First-principles data

Formula; Space group; Theory; Result
Al5NiRh4; P4/mmm; PET-OMat-S (machine-learned potential); "C44 108.2 GPa; Poisson's ratio (Voigt–Reuss–Hill average) 0.299; v_L (polycrystal) 6.239 km s⁻¹; S-wave velocity of the polycrystalline material 3.343 km s⁻¹; Debye temperature Θ_D from the average sound velocity 470.0 K"
Al4CaZn2; Cmmm; r²SCAN; "main component V_zz of the EFG tensor at Ca 0.80 ×10²¹ V/m²; asymmetry parameter of the electric field gradient at Ca 0.28; Ca quadrupolar coupling magnitude 0.788 MHz; highest nuclear quadrupole resonance frequency of calcium 0.168 MHz; main component V_zz of the EFG tensor at Zn -1.76 ×10²¹ V/m²; asymmetry parameter of the electric field gradient at Zn 0.42"
CuN4H12I4; C2/m; r2SCAN+rVV10 shifted to the HSE06 gap; "calculated blueshift of the absorption onset from the bandgap 0.01 eV; photon energy at which the direct absorption coefficient reaches 10 μm⁻¹ 2.75 eV; direct absorption coefficient at 589 nm 0.00 per μm; ideal PCE at 0.5 μm absorber thickness (direct transitions only) 12.9 %"
C22H38O6; P1; r2SCAN+rVV10; "density of states effective mass for electrons 4.2 m_e; N_C (300 K) 2.2e+20 per cm³; splitting between the lowest and second-lowest conduction bands 0.74 eV; hole effective mass 7.4 m_e; m*_DOS,h 4.9 m_e; N_v at 300 K 2.8e+20 per cm³"